First-principles data

1. orthorhombic In$_2$Se$_3$ [No. 36]: r²SCAN+rVV10 cell volume V 522.6 Å³, number of atoms in the cell 20
2. SrCaZnBi2 [Cmc21]: BEEF-vdW unit cell volume (20 atoms) 658.5 Å³
3. monoclinic Cs$_2$TlInCl$_4$ [No. 10]: r²SCAN+rVV10 unit cell volume 291.0 Å³, number of formula units Z 1
4. tetragonal Sc$_3$Ir$_2$Cu [No. 123]: PBEsol volume of the conventional unit cell (Z = 1) 98.29 Å³
5. cubic CsAlO$_2$ [No. 227]: r2SCAN conventional cell volume (Z = 8) 536.3 Å³, volume per atom 16.76 Å³
6. orthorhombic K$_5$GdO$_4$ [No. 59]: r²SCAN+rVV10 unit-cell volume (Z = 2) 438.8 Å³, volume per atom 21.94 Å³
7. HfTi2N3 [Cmcm]: r2SCAN unit cell volume (Z = 4) 247.4 Å³
8. tetragonal NbRuCo$_3$Cu$_3$ [No. 115]: SevenNet-l3i5 (machine-learned potential) unit cell volume 98.66 Å³, number of atoms in the cell 8
9. trigonal SrCrIrO$_6$ [No. 149]: r2SCAN conventional cell volume 120.5 Å³, number of formula units Z 1
10. monoclinic ordered HfS$_{1.5}$Se$_{0.5}$ [No. 6]: r²SCAN+rVV10 cell volume 138.9 Å³, number of atoms in the cell 6
11. triclinic ZnAuAg$_3$ [No. 1]: r2SCAN volume of the unit cell (15 atoms) 250.6 Å³
12. trigonal ordered VS$_{0.5}$Se$_{1.5}$ [No. 156]: PBE+D3(BJ) cell volume V (6 atoms) 111.3 Å³
13. hcp Ag [No. 194]: SevenNet-0 (machine-learned potential) unit cell volume (2 atoms) 36.19 Å³, volume per atom 18.09 Å³
14. CoTiNb2S6 [P6322]: r2SCAN unit-cell volume 347.0 Å³, number of atoms in the cell 20
15. TiSi4C5 [I-4m2]: PET-MAD-S 1.6+D3(BJ) (machine-learned potential) volume of the unit cell 215.3 Å³, number of formula units Z 2, volume per atom 10.76 Å³
16. hexagonal NiSi [No. 194]: GFN1-xTB (tight binding) volume of the unit cell (4 atoms) 65.87 Å³
17. orthorhombic Mg$_2$Gd$_3$In [No. 65]: PET-OMat-S (machine-learned potential) unit-cell volume (12 atoms) 333.9 Å³, volume per atom 27.83 Å³
18. Hf$_2$CSe MAX phase: r2SCAN cell volume V 126.8 Å³, number of formula units Z 2, volume per atom 15.85 Å³
19. orthorhombic MgCdZn$_4$Te$_6$ [No. 25]: PET-OMat-S+D3(BJ) (machine-learned potential) volume of the conventional unit cell (Z = 1) 360.1 Å³
20. cubic HgSc₂S₄ [Fd-3m, no. 227]: r²SCAN+rVV10 volume of the conventional unit cell (56 atoms) 1243 Å³
21. orthorhombic Re$_6$RuOs [No. 25]: r2SCAN volume of the unit cell (Z = 1) 115.7 Å³
22. Ti2MoCoIr2Si3 [Amm2]: PET-OMat-S (machine-learned potential) unit-cell volume (Z = 2) 251.6 Å³
23. tetragonal In$_4$SbBi$_3$ [No. 107]: PBE unit cell volume (16 atoms) 491.6 Å³
24. tetragonal ordered Cd$_{0.2}$Zn$_{0.8}$S$_{0.2}$Se$_{0.8}$ [No. 119]: Stillinger-Weber (force field) unit cell volume 463.0 Å³, number of atoms in the cell 20, volume per atom 23.15 Å³
25. monoclinic AgHf$_2$Se$_4$ [No. 15]: r²SCAN+rVV10 unit cell volume 2699 Å³, number of atoms in the cell 112, volume per atom 24.10 Å³
26. orthorhombic antiperovskite Ba$_3$SiO: PET-OMat-S (machine-learned potential) volume of the unit cell 635.2 Å³, number of atoms in the cell 20
27. monoclinic CaZn$_2$F$_6$ [No. 12]: r2SCAN conventional cell volume (18 atoms) 243.7 Å³, volume per atom 13.54 Å³
28. Sr [Fm-3m]: PBE cell volume (4 atoms) 219.6 Å³
29. monoclinic ordered MgSe$_{1.5}$S$_{0.5}$ [No. 6]: PET-MAD-S 1.6 (machine-learned potential) conventional cell volume 141.2 Å³, number of atoms in the cell 6
30. trigonal Ca$_7$PbCu$_{16}$S$_{16}$ [No. 164]: r²SCANh cell volume (40 atoms) 695.6 Å³, volume per atom 17.39 Å³
31. orthorhombic GdCrBeB$_6$ [No. 44]: PBE volume of the unit cell 161.3 Å³, number of formula units Z 2, volume per atom 8.960 Å³
32. triclinic Mg$_2$Al$_4$ZrSiN$_8$ [No. 1]: r2SCAN conventional cell volume (Z = 1) 180.0 Å³, volume per atom 11.25 Å³